Simulation summary

At the HSE06 level, Sr3CuPtO6 [No. 15] shows a largest spin moment on one atom of 0.679 μB. According to r2SCAN+SOC, Th2S5 [Pbcn] has a valence spin splitting of 0.00 meV, a valence spin splitting coefficient α of 0.00 eV Å, a conduction spin splitting of 0.00 meV and a conduction spin splitting coefficient α of 0.00 eV Å.